DFT results

We ran r2SCAN+rVV10 on Sr3AlN3 [#12] and found that its unit-cell volume (28 atoms) is 468.4 Å³ and its volume per atom is 16.73 Å³.